triclinic Al8C32AsN15H32Br24 (space group P1) was studied in r²SCAN+D4, where its magnetic moment equals 0.00 μB per formula unit.
tetragonal Fe2Si2U (space group I4/mmm) was studied in r²SCAN, where its magnetic moment equals 2.17 μB per formula unit.
Within r²SCAN, rhombohedral Ba2GaGe2K2 (space group R-3m) is found to have a magnetic moment of 0.00 μB per formula unit.
Within r²SCAN+rVV10, Cu2CdSiTe2S2 (space group C2) is found to have a magnetic moment of 0.00 μB per formula unit.
Within r²SCAN+rVV10, Tl2SrPuS4 (space group P2/m) is found to have a magnetic moment of 0.00 μB per formula unit.
tetragonal Al2Co3 (space group I4/mmm) was studied in r²SCAN+rVV10, where its magnetic moment equals 2.82 μB per formula unit.
monoclinic Au2Br6V (space group C2/c) was studied in r²SCAN+U+rVV10, where its magnetic moment equals 1.05 μB per formula unit.
orthorhombic C4GeSnV4 (space group Imm2) was studied in GGA-PBE (remark: another spin order may be lower), where its magnetic moment equals 2.37 μB per formula unit.